La$_3$Zn$_2$ (space group #139)
functional: HISS
unit cell volume: 298.5 Å³
number of formula units Z: 2